Computed values

When the Mössbauer signal from 193Ir nuclei in orthorhombic Cr$_5$Ir (#65) is calculated with r2SCAN meta-GGA, the isomer shift at Ir nuclei with respect to a metallic Ir absorber is 0.98 mm/s.
When La2PtAl (R3m) is calculated with MACE-MPA-0 (machine-learned potential), the shear modulus (VRH average) is 22.35 GPa, the Young's modulus E in the Hill approximation is 58.43 GPa, the elastic stiffness constant C$_{11}$ is 103.0 GPa, the elastic stiffness constant C$_{12}$ is 49.74 GPa, the elastic stiffness constant C$_{13}$ is 35.04 GPa and the elastic stiffness constant C$_{33}$ is 49.92 GPa.
We ran r2SCAN meta-GGA on Hf2NiCu3 (P4mm) and found that its V$_{zz}$(Ni) is -1.36 ×10²¹ V/m², its Ni quadrupolar asymmetry parameter η$_Q$ is 0.00, its magnitude of e²qQ/h at the Ni site is 5.34 MHz and its highest Ni NQR frequency is 2.67 MHz.
When tetragonal NiAu$_3$ (#123) is calculated with vdW-DF-C09, the volume is 15.4 A^3/atom.
We ran r²SCAN+rVV10 on cubic ScTiFe$_4$ (#216) (remark: doubtful) and found that its volume is 13.8 A^3/atom.
When a-In$_{0.18}$Te$_{0.7}$Se$_{0.12}$ is calculated with r²SCAN with HSE06's shift (remark: a learned potential made the glass), the index of refraction (n) for 1550 nm light is 4.468.
When a rhombohedral Al$_6$Ge$_5$(10-11)/columbite MgNb$_2$O$_6$(100) junction is calculated with r²SCAN+rVV10, the minimum atom–atom distance between film and substrate is 1.78 Å and the interfacial dipole energy is 2.15 eV.
We ran r2SCAN meta-GGA on SrCaPd (P21/c) and found that its 4d orbital population per Pd atom (occupied states) is 9.7 and its occupied Pd 4d band centre relative to E$_F$ is -2.83 eV.
We ran r2SCAN meta-GGA on orthorhombic RbMgRhF$_6$ (#74) and found that its stiffness matrix element C$_{11}$ is 90.7 GPa, its stiffness matrix element C$_{12}$ is 27.6 GPa, its stiffness matrix element C$_{13}$ is 20.2 GPa, its stiffness matrix element C$_{22}$ is 114 GPa, its stiffness matrix element C$_{23}$ is 39.6 GPa and its stiffness matrix element C$_{33}$ is 79.6 GPa.
We ran r²SCAN+rVV10 on triclinic C$_8$H$_9$BrF$_3$NO (#1) and found that its bulk/shear modulus ratio is 1.84, its speed of longitudinal sound waves is 3.37 km s⁻¹, its shear sound velocity is 1.89 km s⁻¹, its Debye sound velocity v$_D$ is 2.11 km s⁻¹, its θ$_D$ is 291 K and its κ$_{ph}$,min is 0.86 W m-1 K-1.
We ran r²SCAN+rVV10 on trigonal TbPuPBr$_2$ (#156) and found that its optical dielectric constant (real part, 633 nm) is 3.5 and its imaginary permittivity ε″ at 633 nm is 2.3.
We ran r2SCAN meta-GGA on PbCdZnO4 (Imma) and found that its conduction-band effective mass is 0.19 m_0.
We ran DFT (PBEsol) on In2SnGeGa2Se6 (Amm2) (+1.5% biaxial strain in the (001) plane) and found that its computed band gap is 0.00 eV.
We ran HSE06 hybrid DFT on triclinic Cu$_2$Mn(PO$_4$)$_2$ (#1) and found that its computed band gap is 2.76 eV.
When orthorhombic Gd$_3$SbO$_7$ (#63) is calculated with r²SCAN and HSE06, the wavenumber of the most intense infrared band is 262 cm-1, the absolute infrared intensity of the most intense band is 1256 km/mol, the ΣI_IR is 9052 km/mol and the wavenumber of the highest-lying longitudinal polar phonon is 741 cm-1.
We ran r2SCAN meta-GGA on trigonal Pt$_2$ZnGe$_2$ (#164) and found that its lowest Γ-point phonon frequency excluding acoustic modes (imaginary reported as negative) is 22.88 cm-1.